Calculated properties

LDA predicts that TaPd (P4/nmm) has a volume of the conventional unit cell of 63.06 Å³, a number of atoms in the cell of 4 and a volume per atom of 15.76 Å³.

r²SCAN gives nitratine (NaNO₃) (R3̄c) a volume of the conventional unit cell (hexagonal axes) of 361.1 Å³ and a number of formula units Z of 6.

r²SCAN+rVV10 predicts that Pb₂GeSiO₆ (R3̄) has a volume of the conventional unit cell (hexagonal axes) of 873.6 Å³ and a number of formula units Z of 6.

MACE-MPA-0+D3(BJ) (machine-learned potential) predicts that anti-K2NiF4-type Ca₄Bi₂O has a volume of the conventional unit cell (Z = 2) of 365.8 Å³ and a volume per atom of 26.13 Å³.

LDA predicts that ZrNi₂Cu (I4/mmm) has a volume of the conventional unit cell (8 atoms) of 101.6 Å³.

r²SCAN+rVV10 gives NaLuTe₂ (R3̄m) a volume of the conventional unit cell (hexagonal axes, Z = 3) of 360.0 Å³.

HSE06 predicts that Ta₄Al₃ (P6/mmm) has a volume of the conventional unit cell of 115.8 Å³ and a number of formula units Z of 1.

GGA-PBE predicts that Hf₂RuPtAs₂ (P4̄m2) has a volume of the conventional unit cell (Z = 1) of 115.9 Å³ and a volume per atom of 19.32 Å³.

PET-OMat-S+D3(BJ) (machine-learned potential) gives Cs₂BiAsO₄ (C2) a volume of the conventional unit cell (16 atoms) of 373.1 Å³ and a volume per atom of 23.32 Å³.

r²SCAN predicts that MgZrPt (Pnma) has a volume of the conventional unit cell of 230.3 Å³ and a number of formula units Z of 4.

PET-OMAD-S (machine-learned potential) predicts that AuAgIn (F4̄3m) has a volume of the conventional unit cell (Z = 4) of 259.9 Å³ and a volume per atom of 21.66 Å³.

SevenNet-0 (machine-learned potential) gives TiTaSi₄ (Amm2) a volume of the conventional unit cell (Z = 2) of 177.8 Å³.

r²SCAN+rVV10 predicts that C4H10N12O8 (C2/c) has a volume of the conventional unit cell of 1310 Å³ and a number of atoms in the cell of 136.

r²SCAN+D3(BJ) predicts that SbS (P3̄m1) has a volume of the conventional unit cell of 307.3 Å³ and a number of formula units Z of 6.

r²SCAN predicts that Y₃MgNi₁₄ (R3m) has a volume of the conventional unit cell (hexagonal axes) of 726.8 Å³, a number of atoms in the cell of 54 and a volume per atom of 13.46 Å³.

GGA-PBEsol predicts that Nb₄GaTe₈ (F4̄3m) has a volume of the conventional unit cell of 1359 Å³ and a number of formula units Z of 4.

GGA-PBEsol gives ordered Mo₀.₅W₂.₅Al₄ (Cmmm) a volume of the conventional unit cell of 425.0 Å³ and a number of atoms in the cell of 28.

r²SCAN predicts that ZrTaAlC (Cm) has a volume of the conventional unit cell (Z = 6) of 375.7 Å³.

GGA-PBEsol predicts that YAlCO (R3̄m) has a volume of the conventional unit cell (hexagonal axes) of 316.3 Å³ and a number of formula units Z of 6.

GGA-PBEsol gives Au₂Ag₃Cu₂ (Cmmm) a volume of the conventional unit cell of 214.2 Å³, a number of formula units Z of 2 and a volume per atom of 15.30 Å³.

r²SCAN predicts that Sr₈Pd₂₃AuO₃₂ (I4̄m2) has a volume of the conventional unit cell (Z = 2) of 1605 Å³.

PET-OMAD-S (machine-learned potential) gives Sn₇Si₅ (P3m1) a volume of the conventional unit cell of 336.6 Å³ and a number of formula units Z of 1.

LDA gives SnGeS₄ (I4̄) (remark: doubtful: it relaxed to a cell whose proportions differ from the given one's by over 8%) a volume of the conventional unit cell of 285.4 Å³, a number of formula units Z of 2 and a volume per atom of 23.78 Å³.

GGA-PBEsol predicts that Ni₄GeSi₃ (Pm) has a volume of the conventional unit cell of 97.06 Å³, a number of formula units Z of 1 and a volume per atom of 12.13 Å³.